Cs3Re2OF10 [I4/mmm, #139] was studied in r2SCAN shifted to the HSE06 gap, where its calculated onset energy in excess of the band gap Eg equals 1.28 eV, its E_onset (direct absorption, α = 10/μm) equals 3.10 eV, its direct absorption coefficient at 589 nm equals 0.00 per μm and its photovoltaic efficiency limit of a 0.5 μm film from direct optical transitions equals 2.2 %. Within r2SCAN+rVV10 shifted to the HSE06 gap, C15H15Cl5Cu5N3S3 [Cm, #8] is found to have a calculated onset energy in excess of the band gap Eg of 0.12 eV, an E_onset (direct absorption, α = 10/μm) of 2.85 eV, a direct absorption coefficient at 589 nm of 0.00 per μm and a photovoltaic efficiency limit of a 0.5 μm film from direct optical transitions of 8.3 %. Within r2SCAN shifted to the HSE06 gap, Mg2GaSbN4 [Pmn2_1, #31] is found to have a calculated onset energy in excess of the band gap Eg of 0.04 eV, an E_onset (direct absorption, α = 10/μm) of 3.64 eV, a direct absorption coefficient at 589 nm of 0.00 per μm and a photovoltaic efficiency limit of a 0.5 μm film from direct optical transitions of 8.9 %. Within r2SCAN+U shifted to the HSE06 gap, V5O4(BO3)2 [P2_12_12, #18] is found to have a calculated onset energy in excess of the band gap Eg of 0.01 eV, an E_onset (direct absorption, α = 10/μm) of 1.92 eV, a direct absorption coefficient at 589 nm of 1.7 per μm and a photovoltaic efficiency limit of a 0.5 μm film from direct optical transitions of 27.7 %.